r²SCAN gives HfAg2Zn9 in #166 a D(EF) with spin-orbit interaction of 0.29 per eV per atom.
r2SCAN+U predicts that Tl2AgCuF8 in #2 has a D(EF) with spin-orbit interaction of 0.11 per eV per atom.
r²SCAN gives Sc4Au3Ga in #166 a D(EF) with spin-orbit interaction of 0.59 per eV per atom.
r²SCAN predicts that Ag2AuVS4 in #121 has a D(EF) with spin-orbit interaction of 0.09 per eV per atom.
r²SCAN gives Na2GdOsO6 in #12 a D(EF) with spin-orbit interaction of 0.28 per eV per atom.
r²SCAN predicts that Yb4Os7Ge6 in #229 has a D(EF) with spin-orbit interaction of 1.12 per eV per atom.
r²SCAN predicts that Sc4Sb2AsSe in #10 has a D(EF) with spin-orbit interaction of 0.28 per eV per atom.
r²SCAN gives Pd8Pt2Sn in C2/m a D(EF) with spin-orbit interaction of 1.04 per eV per atom.
r²SCAN predicts that TiTaMo in P3m1 has a D(EF) with spin-orbit interaction of 1.02 per eV per atom.
r²SCAN gives Sc8Ge3SbTe4 in #166 a D(EF) with spin-orbit interaction of 0.21 per eV per atom.
r2SCAN+rVV10 gives AgSn2Sb3 in Cc a D(EF) with spin-orbit interaction of 0.07 per eV per atom.
r2SCAN+rVV10 predicts that AgBi3 in #44 has a D(EF) with spin-orbit interaction of 0.52 per eV per atom.
r2SCAN+rVV10 gives Sr2Pd4InBi3 in P-4m2 a D(EF) with spin-orbit interaction of 0.51 per eV per atom.
r²SCAN gives Ba5Ga5Pb in #187 a D(EF) with spin-orbit interaction of 0.36 per eV per atom.
r²SCAN predicts that Ba2Pd4ZnSb3 in #115 has a D(EF) with spin-orbit interaction of 0.48 per eV per atom.
r2SCAN+rVV10 gives TlGaSnSe3 in #63 a D(EF) with spin-orbit interaction of 0.009 per eV per atom.